1. Cu2La2Ba4O9 (P-4n2): DFT-r2SCAN magnetic moment per atom 0.00 Bohr magnetons per atom